| compound | space group | system | method | result |
|---|---|---|---|---|
| Ga3AlN2Sb2 | Cmm2 | - | HSE | wavenumber of the lowest-lying optical phonon at the Brillouin zone centre (negative if imaginary) -207.1 cm^-1 |
| tetragonal Al5IrY | P4/mmm | - | r²SCAN | maximum ρλ over the transport axes 36.0 ×10⁻¹⁶ Ω m² |
| Fe2SeS3 | Pm | - | r²SCAN | ν of the strongest IR band 394 cm^-1; integrated intensity of the strongest infrared absorption band 596 km/mol; IR intensity summed over all modes 2615 km/mol; max. polar LO freq. 448 cm^-1 |
| rhombohedral N2Zn3 | R-3c | - | GGA-PBEsol | mean atomic volume 11 Å³/atom |
| monoclinic F2Ge2O | C2/m | - | r²SCAN with spin–orbit coupling | spin-splitting energy ΔE (VB) 0.00 meV; coefficient α of the SOC-induced valence-band spin splitting 0.00 eV Å; conduction-band spin splitting 0.00 meV; spin-splitting coefficient αCB 0.00 eV Å |
| monoclinic As2CCsK | C2/m | (4+4) SL | PET-OMAD-S (machine-learned potential) | formation enthalpy 0.1 eV per atom |
| cubic Ba4NaO12Sb3 | Im-3m | - | r²SCAN | F_vib(50 K) 55 meV atom⁻¹; F_vib(100 K) 53 meV atom⁻¹; F_vib(200 K) 41 meV atom⁻¹; F_vib(298 K) 20 meV atom⁻¹; F_vib(600 K) -83 meV atom⁻¹; F_vib(1000 K) -275 meV atom⁻¹ |
| monoclinic Cd3KLiO4 | Cm | cell parameters taken from KLiZn3O4 | r²SCAN | reciprocal of the direction-averaged inverse hole effective mass 1.003 m_0 |